Calculated properties

## CoMnTeO6 in P42nm
r²SCAN+U shifted to the HSE06 gap results
n(E ⊥ c) at 589 nm: 3.23
index of refraction along c at a wavelength of 589 nm: 3.58